{"formula": "Be1 Br5 Rb1 Sr1", "sg": "C2/c, #15", "xc": "r2SCAN+rVV10", "V/N [Å3/atom]": 34}
{"formula": "Bi1 Cl6 In2 Na1", "sg": "P2₁/c, #14", "xc": "r2SCAN+rVV10", "Na-site V_zz [×10²¹ V/m²]": 0.22, "η of the EFG at Na": 0.64, "Na NQCC (absolute value) [MHz]": 0.550, "highest zero-field quadrupole resonance frequency of the Na nuclei [MHz]": 0.293, "Bi-site V_zz [×10²¹ V/m²]": 3.53, "η of the EFG at Bi": 0.71}
{"formula": "Fe2 Mn2 Ni3", "sg": "Imm2, #44", "xc": "DFT-r2SCAN", "remark": "doubtful", "heat of formation [eV atom⁻¹]": 0.0}
{"formula": "CaF2", "sg": "Fm-3m", "case": "+2% uniaxial strain along [110]", "xc": "r2SCAN+D4", "softest optical mode frequency at q = 0 (negative if unstable) [cm^-1]": 245.4, "direction-averaged optical dielectric constant": 2.190, "static refractive index n(0) averaged over directions": 1.480, "observed": "unstrained CaF2 (Fm-3m): electronic permittivity = 2.04; unstrained CaF2 (fluorite, Fm-3m): refractive index = 1.43 (at 1000 nm)"}
{"formula": "C4 Ta1 Ti1 V2", "sg": "C2/m, #12", "xc": "PET-OMat-S (machine-learned potential)", "bulk modulus B_0 [GPa]": 278}
{"formula": "Ba1 Ca1 Ni1", "sg": "P2₁/m, #11", "xc": "r2SCAN+rVV10", "reflectance trough wavelength [nm]": 540, "reflectivity at the dip [%]": 47}
{"formula": "Ba3 Cl2 O5 Yb2", "sg": "I4/mmm, #139", "xc": "DFT-r2SCAN", "Cl-site V_zz [×10²¹ V/m²]": 1.22, "η of the EFG at Cl": 0.00, "Cl NQCC (absolute value) [MHz]": 2.42, "highest zero-field quadrupole resonance frequency of the Cl nuclei [MHz]": 1.21}
{"formula": "bismuth oxyselenide (Bi₂O₂Se)", "sg": "I4/mmm, #139", "case": "ε_biax = +3% in the (110) plane", "xc": "DFT-PBEsol", "strain energy E_s [meV atom⁻¹]": 15.39, "average in-plane normal stress (+ tensile, − compressive) [GPa]": 4.436}
{"formula": "Fe2 Ga1 La1", "sg": "Pmma, #51", "xc": "DFT-r2SCAN", "shear modulus μ [GPa]": 40.7, "E [GPa]": 104, "Poisson ratio (ν)": 0.27, "crystallographic density D_x [g/cc]": 7.06, "bulk modulus B [GPa]": 74.5, "universal anisotropy index A^U": 0.74}
{"formula": "In (101) (I4/mmm) on top of Te (101̄0) (P3₁21)", "xc": "r2SCAN+rVV10", "shortest distance across the interface [Å]": 2.89, "interfacial dipole shift [eV]": -0.87}
{"formula": "LaScNi2Ge2", "sg": "P-3m1", "xc": "DFT-r2SCAN", "plasma energy ħω_p [eV]": 3.82, "√⟨v_F²⟩ [×10⁵ m/s]": 5.03, "interconnect figure of merit ρλ [×10⁻¹⁶ Ω m²]": 17.4, "lowest plasma frequency ω_p [eV]": 3.52, "maximum Drude plasma frequency [eV]": 3.96, "resistivity scaling figure of merit ρλ for the best axis [×10⁻¹⁶ Ω m²]": 16.8}
{"formula": "Dy1 Li1 O2", "sg": "P2₁/c, #14", "xc": "DFT-r2SCAN", "remark": "4f levels left out", "pressure derivative of the band gap [meV/GPa]": 51.3, "calculated volume deformation potential of the band gap a_V [eV]": -5.62, "calculated direct band gap deformation potential ∂E_g,dir/∂ln V [eV]": -5.59, "bulk modulus B [GPa]": 110}
{"formula": "Al1 Ga4 In3 P8", "sg": "Pm, #6", "xc": "DFT-HSE06", "calculated minimum vertical band gap [eV]": 1.703, "median photon energy hν for optical transitions [eV]": 5.171}
{"formula": "Cu4 Mg1 Sc3", "sg": "R3̄m, #166", "xc": "DFT-r2SCAN", "calculated E_g [eV]": 0.0}
{"formula": "Ge2 Ir1 Pd1 Sr1", "sg": "I4̄m2, #119", "xc": "DFT-r2SCAN", "Sr-site V_zz [×10²¹ V/m²]": -3.69, "η of the EFG at Sr": 0.00, "Sr NQCC (absolute value) [MHz]": 27.2, "highest zero-field quadrupole resonance frequency of the Sr nuclei [MHz]": 4.53, "Pd-site V_zz [×10²¹ V/m²]": 3.73, "η of the EFG at Pd": 0.00}
{"formula": "O1 Se1 Sn1 Sr1", "sg": "Pnma, #62", "xc": "r2SCAN+rVV10", "monolayer E_vac − E_VBM [eV]": 5.30, "electron affinity E_EA of the free-standing monolayer [eV]": 2.87, "layer height h from lowest to highest nucleus [Å]": 5.75, "d_interlayer (bulk) [Å]": 6.48, "nearest atom-pair distance across the interlayer gap [Å]": 3.45}